{"compound": "TiCuGaAl", "space_group": "Pmmm", "method": "PET-OMAD-S (machine-learned potential)", "unit-cell volume [Å³]": 56.56, "number of atoms in the cell": 4, "volume per atom [Å³]": 14.14}
{"compound": "NaCo7F16", "space_group": "I422", "method": "r²SCAN+U", "volume of the unit cell (48 atoms) [Å³]": 511.7}
{"compound": "Sc2Pd2Si", "space_group": "C2/c", "method": "r2SCAN", "unit cell volume [Å³]": 345.8, "number of atoms in the cell": 20, "volume per atom [Å³]": 17.29}
{"compound": "NiPt6Al", "space_group": "Fm-3m", "method": "r2SCAN", "unit cell volume (32 atoms) [Å³]": 466.2}
{"compound": "Fr2TaPo3O12", "space_group": "R-3m", "method": "r2SCAN", "volume of the unit cell (hexagonal axes) [Å³]": 939.6, "number of atoms in the cell": 54}
{"compound": "Ag2GaBO4", "space_group": "I-4", "method": "N12-SX", "volume of the conventional unit cell [Å³]": 181.5, "number of formula units Z": 2, "volume per atom [Å³]": 11.34}
{"compound": "zirconium(IV) selenide", "space_group": "Fm-3m", "method": "r²SCAN+rVV10", "unit cell volume (12 atoms) [Å³]": 283.0}
{"compound": "CsCl-type MgRh", "space_group": "Pm-3m", "method": "PBEsol", "unit cell volume (Z = 1) [Å³]": 29.30, "volume per atom [Å³]": 14.65}
{"compound": "Pb3HfZr2O9", "space_group": "P3m1", "method": "LAK", "volume of the conventional unit cell [Å³]": 224.7, "number of formula units Z": 1, "volume per atom [Å³]": 14.98}
{"compound": "PdSiS3", "space_group": "Pbam", "method": "rev-vdW-DF2", "cell volume V (Z = 4) [Å³]": 422.4}
{"compound": "Zn4TeCl6", "space_group": "F-43m", "method": "r2SCAN", "unit cell volume [Å³]": 1437, "number of atoms in the cell": 44}
{"compound": "Sn3Ge5S4Se4", "space_group": "Pm", "method": "r²SCAN+rVV10", "volume of the conventional unit cell [Å³]": 379.1, "number of formula units Z": 1}
{"compound": "ThPN", "space_group": "P21/m", "method": "HSE06", "volume of the unit cell (6 atoms) [Å³]": 119.8}
{"compound": "RbAu3S2", "space_group": "P-3m1", "method": "HSE06", "cell volume (6 atoms) [Å³]": 185.7}
{"compound": "BaCaGeS4", "space_group": "P21/m", "method": "r2SCAN", "cell volume (14 atoms) [Å³]": 359.8, "volume per atom [Å³]": 25.70}
{"compound": "BaCF", "space_group": "C2/m", "method": "r²SCAN+rVV10", "remark": "doubtful: the cell isn't fully relaxed", "volume of the unit cell [Å³]": 253.7, "number of atoms in the cell": 12}